## β-Si3N4 (P63/m), Hf on Si's site next to interstitial O
HSE06 hybrid DFT results
total spin moment for q = 0: 0 μB
total spin moment for q = -2: 0 μB

## cubic scandium oxide (No. 206), Zr_Sc-V_Sc
HSE06 hybrid DFT results
remark: the host may rearrange around Zr_Sc–v_Sc(+1)
total spin moment for q = +1: 1 μB

## α-quartz silica (No. 154), Al_Si-Ge_Si
HSE06 hybrid DFT results
total spin moment for q = 0: 1 μB

## HZO (HfZrO4) (No. 7), La_Zr-Sr_Hf, ordered alloy phase
HSE06 hybrid DFT results
remark: the host may rearrange around La_Zr–Sr_Hf(+2); another spin is within 0.1 eV
total spin moment for q = +2: 3 μB

## h-boron nitride, Mg_B-V_B
HSE06 hybrid DFT results
remark: Mg_B–v_B(-2) may not be converged; Mg_B–v_B can rearrange into a lower defect
total spin moment for q = -2: 0 μB

## zinc-blende aluminum arsenide, C_As-V_Al
HSE06 hybrid DFT results
remark: C_As–v_Al can rearrange into a lower defect
total spin moment for q = -3: 1 μB

## theta-alumina, Ga_Al-V_O
HSE06 hybrid DFT results
total spin moment for q = 0: 0 μB
total spin moment for q = -1: 1 μB
total spin moment for q = -2: 0 μB

## monoclinic gallium oxide, Ti_Ga-Zn_Ga
HSE06 hybrid DFT results
total spin moment for q = +2: 2 μB
total spin moment for q = +1: 1 μB
total spin moment for q = 0: 0 μB
total spin moment for q = -1: 1 μB

## IGZO (InGaZnO4) (No. 10), Al_Ga-Sn_Ga, ordered alloy phase
HSE06 hybrid DFT results
total spin moment for q = +1: 0 μB

## monoclinic zirconia, Ge_Zr-N_O
HSE06 hybrid DFT results
remark: the host may rearrange around Ge_Zr–N_O(+7); Ge_Zr–N_O(+7) may not be converged
total spin moment for q = +7: 0 μB

## cubic indium phosphide (No. 216), Be_In-Si_In
HSE06 hybrid DFT results
total spin moment for q = 0: 0 μB

## hexagonal lanthanum oxide (No. 164), Al_La-O_i
HSE06 hybrid DFT results
total spin moment for q = +1: 1 μB
total spin moment for q = 0: 0 μB
total spin moment for q = -2: 0 μB

## magnesium oxide (MgO) (No. 225), F_O defect
HSE06 hybrid DFT results
total spin moment for q = +1: 0 μB

## 4H-silicon carbide, C_Si-C_Si
HSE06 hybrid DFT results
total spin moment for q = +2: 0 μB
total spin moment for q = +1: 1 μB
total spin moment for q = 0: 0 μB

## ZB gallium arsenide, Mg_Ga-V_As
HSE06 hybrid DFT results
total spin moment for q = +2: 0 μB
total spin moment for q = 0: 0 μB
total spin moment for q = -1: 1 μB
total spin moment for q = -2: 0 μB

## C (Fd-3m), Ge on C's site next to O on C's site
HSE06 hybrid DFT results
total spin moment for q = +2: 0 μB
total spin moment for q = +1: 1 μB
total spin moment for q = 0: 0 μB
total spin moment for q = -1: 1 μB
total spin moment for q = -2: 0 μB

## wurtzite gallium nitride, Si_Ga-N_i
HSE06 hybrid DFT results
total spin moment for q = +2: 2 μB
total spin moment for q = +1: 1 μB
total spin moment for q = 0: 0 μB

## diamond-cubic germanium, B_Ge-In_Ge
HSE06 hybrid DFT results
total spin moment for q = -2: 0 μB

## zinc-blende gallium phosphide, Cd_Ga-Zn_Ga
HSE06 hybrid DFT results
total spin moment for q = 0: 0 μB
total spin moment for q = -1: 1 μB
total spin moment for q = -2: 0 μB

## monoclinic HfO2 (P21/c), La on Hf's site next to Y on Hf's site
HSE06 hybrid DFT results
total spin moment for q = -2: 0 μB

## sinoite (disilicon dinitride oxide), C_N-N_O
HSE06 hybrid DFT results
total spin moment for q = +2: 0 μB
total spin moment for q = +1: 1 μB
total spin moment for q = 0: 0 μB
total spin moment for q = -1: 1 μB
total spin moment for q = -2: 0 μB

## 2H-tungsten disulfide (No. 194), O_S-V_W
HSE06 hybrid DFT results
remark: another spin is within 0.1 eV
total spin moment for q = -2: 0 μB

## 2H-aluminum nitride, Zn_Al-Zn_Al
HSE06 hybrid DFT results
total spin moment for q = 0: 2 μB
total spin moment for q = -1: 1 μB
total spin moment for q = -2: 0 μB

## alpha-quartz germanium dioxide, V_Ge-V_O
HSE06 hybrid DFT results
remark: the host may rearrange around v_Ge–v_O(0); v_Ge–v_O(0) may not be converged; v_Ge–v_O can rearrange into a lower defect
total spin moment for q = 0: 0 μB